Computed values

r2SCAN gives Ni$_4$CuAl [P$\bar{1}$, no. 2] a mean Bader basin volume V$_{Bader}$ of Ni of 12.3 Å³, a mean Bader basin volume V$_{Bader}$ of Cu of 11.6 Å³ and a mean Bader basin volume V$_{Bader}$ of Al of 5.4 Å³.
r2SCAN predicts that CrFeB$_2$ [Amm2, no. 38] has an EFG tensor eigenvalue V$_{zz}$ for Cr of -2.27 ×10²¹ V/m², a quadrupole asymmetry parameter for chromium of 0.17, an absolute value of the nuclear quadrupole coupling constant of chromium of 8.23 MHz, a max. NQR freq. (Cr) of 4.14 MHz, an EFG tensor eigenvalue V$_{zz}$ for Fe of -2.37 ×10²¹ V/m² and a quadrupole asymmetry parameter for iron of 0.43.
r2SCAN predicts that neutral Hf on the Ta site ($\mathrm{Hf_{Ta}}$) in a sheet of Hf$_2$TaSe$_6$ (36-atom cell, from the pure elements) has a formation enthalpy of -2.09 eV.
r2SCAN+rVV10 gives C$_3$H$_5$N$_2$O$_4$PZn [P2$_1$/c, no. 14] an EFG tensor eigenvalue V$_{zz}$ for Zn of 2.71 ×10²¹ V/m², a quadrupole asymmetry parameter for zinc of 0.57, an absolute value of the nuclear quadrupole coupling constant of zinc of 8.00 MHz, a max. NQR freq. (Zn) of 2.27 MHz, an EFG tensor eigenvalue V$_{zz}$ for P of 2.40 ×10²¹ V/m² and a quadrupole asymmetry parameter for phosphorus of 0.20.